Formula  Space group  Functional  Remark  Result
spinel ZnGa2O4  Fd-3m  r2SCAN+rVV10  -  unit-cell volume 573.4 Å³; number of atoms in the cell 56
tetragonal InSn  No. 123  MACE-MPA-0 (machine-learned potential)  doubtful: it relaxed to a cell whose proportions differ from the given one's by over 8%  unit-cell volume (Z = 1) 54.75 Å³
Ca3Ni8In  R3m  r2SCAN meta-GGA  -  unit-cell volume (hexagonal axes) 525.7 Å³; number of atoms in the cell 36
orthorhombic AlGa2In2P5  No. 44  GFN1-xTB (tight binding)  -  unit-cell volume (20 atoms) 468.7 Å³; volume per atom 23.43 Å³
cubic AcAlO3  No. 221  r2SCAN meta-GGA  -  unit-cell volume 57.65 Å³; number of atoms in the cell 5
hexagonal Al3Li2NiZr3  No. 189  MACE-MPA-0 (machine-learned potential)  -  unit-cell volume (Z = 1) 150.3 Å³; volume per atom 16.70 Å³
BAl2N3  P3m1  PET-OMAD-S (machine-learned potential)  -  unit-cell volume 53.88 Å³; number of atoms in the cell 6
BaGa2Te4  Cccm  r2SCAN meta-GGA  -  unit-cell volume (28 atoms) 1010 Å³; volume per atom 36.06 Å³
trigonal Hf2N4Zr3  No. 164  r2SCAN meta-GGA  -  unit-cell volume 119.2 Å³; number of atoms in the cell 9; volume per atom 13.24 Å³
KCa4AsO3  P-6m2  MACE-MPA-0 (machine-learned potential)  -  unit-cell volume (9 atoms) 218.0 Å³
rhombohedral Al3Fe3Lu2Y  No. 166  r2SCAN meta-GGA  -  unit-cell volume (hexagonal axes) 957.4 Å³; number of atoms in the cell 54
bronze-phase O2Ti  -  PET-MAD-S 1.6 (machine-learned potential)  -  unit-cell volume (24 atoms) 285.0 Å³; volume per atom 11.88 Å³
Gd4Pd4Ga2Si  C2/c  PBE+U  -  unit-cell volume 909.5 Å³; number of atoms in the cell 44
monoclinic HfS4Se2Sn2  No. 12  rev-vdW-DF2  -  unit-cell volume 430.8 Å³; number of atoms in the cell 18
tetragonal Cu3Ni2Pd4  No. 139  r2SCAN meta-GGA  -  unit-cell volume (Z = 2) 231.7 Å³; volume per atom 12.87 Å³
spinel Cr2FeO4  -  optB86b-vdW  -  unit-cell volume (56 atoms) 576.2 Å³
orthorhombic Au4K4SSe2Te  No. 44  DFT-LDA  doubtful: it relaxed to a cell whose proportions differ from the given one's by over 8%  unit-cell volume 643.2 Å³; number of atoms in the cell 24
CdI2-type HfSe2  -  optB88-vdW  -  unit-cell volume (Z = 1) 76.36 Å³
tetragonal K2SnCl6  P4/mnc  PET-OMat-S (machine-learned potential)  -  unit-cell volume (18 atoms) 546.0 Å³
Ru2PtAl3  Cmmm  r2SCAN meta-GGA  -  unit-cell volume 161.7 Å³; number of atoms in the cell 12; volume per atom 13.47 Å³
PbCl2-type BaCl2  -  DFT (PBEsol)  -  unit-cell volume 339.1 Å³; number of formula units Z 4; volume per atom 28.26 Å³
orthorhombic AlTi3Zn  No. 63  r2SCAN meta-GGA  -  unit-cell volume 322.8 Å³; number of atoms in the cell 20; volume per atom 16.14 Å³
monoclinic As8Ca5  No. 12  r2SCAN+rVV10  -  unit-cell volume 652.6 Å³; number of formula units Z 2; volume per atom 25.10 Å³
cubic NSc3Zn  No. 221  r2SCAN meta-GGA  -  unit-cell volume 84.43 Å³; number of formula units Z 1; volume per atom 16.89 Å³